r²SCAN with spin–orbit coupling gives hole-type charge carriers in In4Bi2S9 in P2_1/m a S at carrier concentration 1e+18 cm⁻³ and T = 600 K of 688 uV/K, a S at carrier concentration 1e+19 cm⁻³ and T = 600 K of 490 uV/K, a S at carrier concentration 1e+20 cm⁻³ and T = 600 K of 294 uV/K and a S at carrier concentration 1e+21 cm⁻³ and T = 600 K of 119 uV/K.
r²SCAN+U predicts that V3O4 in C2/c has a calculated direct band gap of 0.34 eV.